First-principles data

r²SCAN run on BiCuTe2 in P3m1 finished: total spin moment = 0.00 μB per formula unit
optB86b-vdW run on CrF3 in R-3c (remark: in its own antiferromagnetic order) finished: magnetic moment = 0.00 μB per formula unit
r²SCAN+rVV10 run on La2NiSnS6 in P21/c finished: net moment = 0.00 μB/formula unit
r²SCAN run on MnCo in P4mm finished: total magnetic moment = 0.51 μB per formula unit
r²SCAN run on Na2Ni3O8V in Pc (remark: another spin order may be lower) finished: net magnetic moment = 3.00 μB per formula unit
r²SCANh run on Ba3Fe2O6 in I4/mmm finished: total magnetic moment per formula unit = 0.00 μB
r²SCAN run on CsPdSe in P21/c finished: net magnetic moment = 0.00 μB per formula unit
PBEsol+SOC run on FeCoAs in P-62m (remark: other calculations of this phase find no net moment) finished: magnetic moment per formula unit = 2.15 μB
HSE run on In4Mn in Im-3m finished: net magnetic moment = 0.00 μB per formula unit
r²SCAN run on Ta3VN6 in Cmm2 finished: net magnetic moment = 0.00 μB per formula unit
r²SCAN run on Ir2Mn2Rh3 in C2/m finished: net magnetic moment per formula unit = 0.00 μB
GGA-PBE run on Co6GeSi2 in P-62m (remark: another spin order may be lower) finished: magnetic moment per formula unit = 5.26 μB
r²SCAN run on Li7O6Sb in R3 finished: total magnetic moment = 0.00 μB per formula unit
optB86b-vdW run on BrIrS in Pmmn finished: net moment = 0.00 μB/formula unit
r²SCAN run on InNbSn4Th3 in Cmcm finished: net magnetic moment per formula unit = 0.00 μB
r²SCAN run on Sr2ZrTcO6 in P4/mmm finished: net magnetic moment per formula unit = 0.00 μB